PBEsol run on B2 CoAl (Pm3̄m, no. 221) finished: unit cell volume (Z = 1) = 22.68 Å³, volume per atom = 11.34 Å³
AM05 run on LiNi7 (Fm-3m) finished: unit cell volume = 329.6 Å³, number of formula units Z = 4
r2SCAN run on In₆Sn₅ (I4/mmm, no. 139) finished: unit cell volume (22 atoms) = 587.0 Å³
PBE run on Ta3O2 (Aem2) finished: unit cell volume = 579.7 Å³, number of atoms in the cell = 40